First-principles data

r2SCAN+rVV10 run on melt-quenched amorphous Si-Ti-Ge-O (cation ratio Si:Ti:Ge = 42:32:26) (remark: a learned potential made the glass) finished: harmonic vibrational heat capacity per unit mass at 100 K = 0.246 J/(g K), harmonic vibrational heat capacity per unit mass at 150 K = 0.375 J/(g K), harmonic vibrational heat capacity per unit mass at 200 K = 0.480 J/(g K), harmonic vibrational heat capacity per unit mass at 250 K = 0.564 J/(g K), harmonic vibrational heat capacity per unit mass at 300 K = 0.632 J/(g K), harmonic vibrational heat capacity per unit mass at 400 K = 0.731 J/(g K)
r2SCAN+rVV10 run on C22H8F8I4 (P-1) finished: F 2p PDOS per atom integrated over occupied states = 5.2, band center ε_2p − E_VBM of occupied F states = -6.60 eV
r2SCAN+rVV10 run on K2MnHf2Se6 (C2/m) finished: DOS effective mass m_d* of the conduction band = 2.0 m_0, effective DOS N_c (T = 300 K) = 6.9e+19 cm⁻³, energy difference from the first conduction band to the next with the same spin = 0.01 eV, m_h = 3.1 m_0, m_h* (DOS) = 7.9 m_0, N_v at 300 K = 5.5e+20 cm⁻³
HSE06 run on TlMgGaCl6 (P312) finished: theoretical energy band gap = 4.58 eV
HISS run on Ti3TaCo4Si4 (Pmm2) finished: density of states within about 0.4 eV of the Fermi energy = 0.417 states/eV per atom
r2SCAN+DMFT at 600 K with a fixed double counting, paramagnetic run on Hf3Ti4Fe16Sb (P-43m), double counting: fixed, bands: r2scan, kelvin: 600 finished: E_g (DMFT, paramagnetic) = 0.0 eV, max. long-lived local moment m_z (DMFT, PM phase) = 0.89 μB, highest DMFT-calculated instantaneous local moment along the quantization axis = 1.97 μB
r2SCAN run on RbNa2NpO5 (Immm) finished: formation enthalpy = -2.38 eV atom⁻¹
r2SCAN run on Sc3MnNi2 (P4/mmm) finished: magnetic moment = 0.00 Bohr magnetons per atom
r2SCAN run on Ba3Ru2TaO9 (P6_3/mmc) finished: distance between the nearest tantalum and oxygen atoms = 1.99 Å, distance between the nearest ruthenium and oxygen atoms = 2.00 Å, distance between the nearest barium and oxygen atoms = 2.81 Å
DD-PBE0 run on CsAgC2 (P4_2/mmc) finished: theoretical lowest direct bandgap = 4.387 eV
r2SCAN+rVV10 run on PdSb2S4 (P2_1/c) finished: dE_g/dP = -105 meV/GPa, theoretical band gap volume deformation potential = 2.97 eV, theoretical change in the smallest direct energy gap per unit volumetric strain = 3.84 eV, K = 28.4 GPa
r2SCAN run on LaPd3Ga9 (C2/m) finished: Ga 4s PDOS per atom integrated over occupied states = 1.1, occupied Ga 4s band center relative to the Fermi level = -6.50 eV, Ga 4p PDOS per atom integrated over occupied states = 2.0, occupied Ga 4p band center relative to the Fermi level = -4.19 eV
r2SCAN run on L12 Cu3Ag (remark: without LO-TO splitting) finished: highest Γ-point phonon frequency = 225 1/cm
r2SCAN with HSE06's shift run on melt-quenched amorphous aluminum germanium titanium silicon oxide (Al0.31Ge0.31Ti0.31Si0.07O1.845) (remark: a learned potential made the glass) finished: theoretical band gap energy by the Tauc method = 4.417 eV, n at 633 nm = 1.880
r2SCAN run on BaVSe4 (P2_1/c) finished: magnetic moment = 0.00 Bohr magnetons per atom
r2SCAN run on Ca6Sn2NF (Fm-3m) finished: average frequency weighted by the Ca partial VDOS = 175 1/cm, average frequency weighted by the Sn partial VDOS = 94 1/cm, average frequency weighted by the N partial VDOS = 415 1/cm, average frequency weighted by the F partial VDOS = 197 1/cm
r2SCAN with spin–orbit coupling run on Ta3Co3C (Fd-3m) finished: orbital magnetic moment of tantalum with spins along the a axis = 0.004 μB
BEEF-vdW run on Pd7Sn (Fm-3m), Sb_Sn center, on 1 of 4 sublattice sites finished: density of states within about 0.4 eV of the Fermi energy = 1.192 states/eV per atom
PBEsol run on fluorite-type PtIn2, (111) in-plane biaxial strain of -1.2% finished: frequency of the lowest Γ-point optical mode (negative values denote imaginary frequencies) = 138.1 1/cm
r2SCAN+rVV10 run on RbNi2In9 (P6/mmm) finished: crystal density = 7.21 g cm⁻³, decomposition energy ΔE_d (compound minus competing phases) = 6 meV/atom, E_coh = 3.07 eV atom⁻¹, electronic DOS g(E_F) = 0.28 per eV per atom
r2SCAN run on Mg3Ag4Ga2 (C2/m) finished: interband part of Im ε(ω) at a photon energy of 0.5 eV = 61, interband part of Im ε(ω) at a photon energy of 0.75 eV = 54, interband part of Im ε(ω) at a photon energy of 1 eV = 45, interband part of Im ε(ω) at a photon energy of 1.25 eV = 35, interband part of Im ε(ω) at a photon energy of 1.5 eV = 35, interband part of Im ε(ω) at a photon energy of 2 eV = 27
rVV10 run on ordered ZrSSe0.5Te0.5 (P3m1) finished: frequency of the lowest Γ-point optical mode (negative values denote imaginary frequencies) = 25.21 1/cm
r2SCAN shifted to the HSE06 gap run on La3AlVS7 (P63) finished: theoretical absorption onset relative to the band gap = 0.30 eV, direct absorption onset at α = 10 μm⁻¹ = 3.31 eV, direct optical absorption coefficient α at λ = 589 nm = 0.00 per μm, photovoltaic efficiency limit of a 0.5 μm film from direct optical transitions = 7.0 %
r2SCAN run on ZnSiTeO6 (P-31c) finished: dE_g/dP = 39.0 meV/GPa, theoretical band gap volume deformation potential = -5.97 eV, theoretical change in the smallest direct energy gap per unit volumetric strain = -6.55 eV, K = 153 GPa